{"formula": "triclinic sodium cerium copper chloride Na₂CeCuCl₈", "sg": "P-1", "xc": "hybrid DFT (HSE06)", "calculated least direct gap [eV]": 2.39}